First-principles data

C [Ia-3] by PBE+D3 → cell volume V (16 atoms) 89.09 Å³